Simulation summary

When the (100) surface of orthorhombic ZnSiN2 (space group Pna21) is calculated with DFT-r2SCAN (remark: on (100), next to N and Zn), the final-state energy for H2 dissociation onto adjacent sites (r2SCAN) is -1.41 eV.
We ran DFT-r2SCAN on the (10-10) surface of AlZr4N3 (space group P6_3/mmc) (remark: on (10−10), next to Al and Zr) and found that its final-state energy for H2 dissociation onto adjacent sites (r2SCAN) is -1.92 eV.